Q: What does DFT-r2SCAN give for ScSr₂HO₃ in P4/nmm, No. 129?
A: The electron density-of-states effective mass is 6.1 m0, the conduction-band effective DOS at room temperature is 3.7e+20 per cm³, the ΔE to next CB is 0.00 eV, the hole effective mass is 2.9 m0, the effective hole mass for density of states calculations is 5.5 m0 and the effective density of states in the valence band at room temperature is 3.2e+20 per cm³.